First-principles data

1. tetragonal calcium yttrium aluminate (CaYAlO$_4$) (I4mm): r2SCAN (remark: signs depend on the cell's orientation) Pockels coefficient (r33) -2.80 pm/V, Pockels coefficient (r13) 0.67 pm/V, Pockels coefficient (r51) -0.41 pm/V
2. trigonal Ca$_3$ZnGe$_5$O$_{14}$ (P321): r2SCAN (remark: signs depend on the cell's orientation) Pockels coefficient (r11) 3.10 pm/V, Pockels coefficient (r41) -1.89 pm/V
3. triclinic ZnIn$_2$TeS$_3$ (P1): r²SCAN and r²SCAN+rVV10 (remark: signs depend on the cell's orientation) Pockels coefficient (r63) -4.39 pm/V, Pockels coefficient (r52) -3.85 pm/V, Pockels coefficient (r41) -3.73 pm/V, Pockels coefficient (r22) -1.81 pm/V, Pockels coefficient (r11) -1.46 pm/V, Pockels coefficient (r43) -1.35 pm/V
4. orthorhombic LiZn(CO$_3$)(OH) (Pmn2$_1$): r2SCAN (remark: signs depend on the cell's orientation) Pockels coefficient (r33) -3.33 pm/V, Pockels coefficient (r51) -1.98 pm/V, Pockels coefficient (r42) 1.39 pm/V, Pockels coefficient (r13) -0.28 pm/V, Pockels coefficient (r23) -0.09 pm/V
5. monoclinic YScO$_2$(O$_2$) (Cm): r2SCAN (remark: signs depend on the cell's orientation) Pockels coefficient (r21) -2.57 pm/V, Pockels coefficient (r62) -2.13 pm/V, Pockels coefficient (r11) 1.93 pm/V, Pockels coefficient (r42) -1.55 pm/V, Pockels coefficient (r53) -1.13 pm/V, Pockels coefficient (r33) 0.91 pm/V
6. β-barium metaphosphate: r2SCAN (remark: signs depend on the cell's orientation) Pockels coefficient (r63) -0.13 pm/V, Pockels coefficient (r52) 0.09 pm/V, Pockels coefficient (r41) 0.03 pm/V
7. monoclinic Al$_9$Si$_2$O$_{16}$(BO$_3$) (Cm): r2SCAN (remark: signs depend on the cell's orientation) Pockels coefficient (r11) -0.42 pm/V, Pockels coefficient (r33) -0.39 pm/V, Pockels coefficient (r31) -0.19 pm/V, Pockels coefficient (r62) -0.18 pm/V, Pockels coefficient (r42) -0.16 pm/V, Pockels coefficient (r13) -0.15 pm/V
8. BaSi6ON8 (Imm2): r2SCAN (remark: signs depend on the cell's orientation) Pockels coefficient (r23) 0.91 pm/V, Pockels coefficient (r42) 0.85 pm/V, Pockels coefficient (r33) 0.60 pm/V